At the r²SCAN level, Na3OCl (Pm-3m) shows an incompressibility of 37 GPa.